Computed values

PBEsol predicts that the Nb-Mo compound NbMo4 (R-3m) has a unit cell volume (hexagonal axes, 15 atoms) of 235.5 Å³ and a volume per atom of 15.70 Å³. PBEsol gives ordered CoAl0.5Ga1.5 (Pn-3m) a unit cell volume of 174.5 Å³ and a number of atoms in the cell of 12. GFN1-xTB (tight binding) gives zinc-blende beryllium selenide (F-43m) a unit cell volume (8 atoms) of 136.1 Å³. r²SCAN+rVV10 predicts that Cd(NH3)2I2 (C2/m) has a unit cell volume (Z = 2) of 346.7 Å³.